Compound & Space group & Theory & Result \\
\hline
Zr4InAlN2 & P-6m2, no. 187 & r2SCAN meta-GGA & Zr 4d PDOS at EF (states/eV/Zr atom) 0.57; In 5s PDOS at EF (states/eV/In atom) 0.010; In 5p PDOS at EF (states/eV/In atom) 0.16; Al 3p PDOS at EF (states/eV/Al atom) 0.19; N 2p PDOS at EF (states/eV/N atom) 0.057 \\
Ta5W4Pt & P4/mmm, no. 123 & r2SCAN meta-GGA & Ta 5d PDOS at EF (states/eV/Ta atom) 0.47; W 5d PDOS at EF (states/eV/W atom) 0.49; Pt 5d PDOS at EF (states/eV/Pt atom) 0.40 \\
Sc3MgIr2 & P4/mmm, no. 123 & r2SCAN meta-GGA & Sc 3d PDOS at EF (states/eV/Sc atom) 0.37; Ir 5d PDOS at EF (states/eV/Ir atom) 0.13 \\
SrAu2ZnGa2 & P-3m1, no. 164 & r2SCAN meta-GGA & Sr 4d PDOS at EF (states/eV/Sr atom) 0.45; Au 5d PDOS at EF (states/eV/Au atom) 0.078; Zn 3d PDOS at EF (states/eV/Zn atom) 0.008; Ga 4s PDOS at EF (states/eV/Ga atom) 0.041; Ga 4p PDOS at EF (states/eV/Ga atom) 0.43 \\
Ni7Si8 & P2/m, no. 10 & r2SCAN meta-GGA & Ni 3d PDOS at EF (states/eV/Ni atom) 0.32; Si 3p PDOS at EF (states/eV/Si atom) 0.22 \\
La4SiTe3 & I4/mmm, no. 139 & r2SCAN+rVV10 & La 5d PDOS at EF (states/eV/La atom) 0.64; La 4f PDOS at EF (states/eV/La atom) 0.12; Si 3p PDOS at EF (states/eV/Si atom) 0.17; Te 5s PDOS at EF (states/eV/Te atom) 0.003; Te 5p PDOS at EF (states/eV/Te atom) 0.055 \\
MgHf5Zn6 & Immm, no. 71 & r2SCAN meta-GGA & Hf 5d PDOS at EF (states/eV/Hf atom) 1.01; Zn 3d PDOS at EF (states/eV/Zn atom) 0.015 \\
K3Ce3MnS8 & R-3m, no. 166 & r2SCAN+rVV10 & Ce 5d PDOS at EF (states/eV/Ce atom) 0.015; Ce 4f PDOS at EF (states/eV/Ce atom) 4.68; Mn 3d PDOS at EF (states/eV/Mn atom) 0.17; S 3p PDOS at EF (states/eV/S atom) 0.054 \\
ZnGa4Al7 & P-3m1 & r2SCAN meta-GGA & Zn 3d PDOS at EF (states/eV/Zn atom) 0.012; Ga 4s PDOS at EF (states/eV/Ga atom) 0.12; Ga 4p PDOS at EF (states/eV/Ga atom) 0.23; Al 3p PDOS at EF (states/eV/Al atom) 0.22 \\
Ba2Ca3Pd2 & C2/m & r2SCAN meta-GGA & Ba 5d PDOS at EF (states/eV/Ba atom) 0.80; Ca 3d PDOS at EF (states/eV/Ca atom) 0.30; Pd 4d PDOS at EF (states/eV/Pd atom) 0.064 \\
NaRa3PdO6 & R-3c, no. 167 & r2SCAN meta-GGA & Ra 6d PDOS at EF (states/eV/Ra atom) 0.068; Pd 4d PDOS at EF (states/eV/Pd atom) 1.39; O 2p PDOS at EF (states/eV/O atom) 0.67 \\
TaNi2Se6 & C2/m, no. 12 & r2SCAN+rVV10 & Ni 3d PDOS at EF (states/eV/Ni atom) 0.36; Ta 5d PDOS at EF (states/eV/Ta atom) 0.47; Se 4p PDOS at EF (states/eV/Se atom) 0.30 \\
Mg6Ag5Au & Cmmm, no. 65 & r2SCAN meta-GGA & Ag 4d PDOS at EF (states/eV/Ag atom) 0.024; Au 5d PDOS at EF (states/eV/Au atom) 0.039 \\
TaMnAl & R-3m, no. 166 & r2SCAN meta-GGA & Ta 5d PDOS at EF (states/eV/Ta atom) 0.72; Mn 3d PDOS at EF (states/eV/Mn atom) 0.65; Al 3p PDOS at EF (states/eV/Al atom) 0.11 \\
Sr8MgAg2 & C2/m, no. 12 & r2SCAN meta-GGA & Sr 4d PDOS at EF (states/eV/Sr atom) 0.82; Ag 4d PDOS at EF (states/eV/Ag atom) 0.028 \\
Y4Ni3Cu & Pmm2, no. 25 & r2SCAN meta-GGA & Y 4d PDOS at EF (states/eV/Y atom) 0.84; Ni 3d PDOS at EF (states/eV/Ni atom) 0.33; Cu 3d PDOS at EF (states/eV/Cu atom) 0.068 \\
CrMnRuSn & F-43m & r2SCAN meta-GGA & Cr 3d PDOS at EF (states/eV/Cr atom) 0.49; Mn 3d PDOS at EF (states/eV/Mn atom) 0.19; Ru 4d PDOS at EF (states/eV/Ru atom) 0.54; Sn 5s PDOS at EF (states/eV/Sn atom) 0.021; Sn 5p PDOS at EF (states/eV/Sn atom) 0.19 \\
Ba3In2Ga2Ge4 & P-3m1, no. 164 & r2SCAN meta-GGA & Ge 4p PDOS at EF (states/eV/Ge atom) 0.14 \\
TaFe & Pm-3m & r2SCAN meta-GGA & Ta 5d PDOS at EF (states/eV/Ta atom) 0.57; Fe 3d PDOS at EF (states/eV/Fe atom) 0.44 \\
La4Ag3Ga & P4/mmm, no. 123 & r2SCAN meta-GGA & La 5d PDOS at EF (states/eV/La atom) 0.96; La 4f PDOS at EF (states/eV/La atom) 0.099; Ag 4d PDOS at EF (states/eV/Ag atom) 0.059; Ga 4s PDOS at EF (states/eV/Ga atom) 0.029; Ga 4p PDOS at EF (states/eV/Ga atom) 0.31 \\
Sc2GaAl3 & Fmmm, no. 69 & r2SCAN meta-GGA & Sc 3d PDOS at EF (states/eV/Sc atom) 0.61; Ga 4s PDOS at EF (states/eV/Ga atom) 0.023; Ga 4p PDOS at EF (states/eV/Ga atom) 0.15; Al 3p PDOS at EF (states/eV/Al atom) 0.18 \\
hexagonal Mg2Ni & P6222, no. 180 & r2SCAN meta-GGA & Ni 3d PDOS at EF (states/eV/Ni atom) 0.49 \\
FeCo5 & C2/m & r2SCAN meta-GGA & Fe 3d PDOS at EF (states/eV/Fe atom) 0.56; Co 3d PDOS at EF (states/eV/Co atom) 0.60 \\
BaMgPd & Cmcm, no. 63 & r2SCAN+rVV10 & Ba 5d PDOS at EF (states/eV/Ba atom) 0.95; Pd 4d PDOS at EF (states/eV/Pd atom) 0.10 \\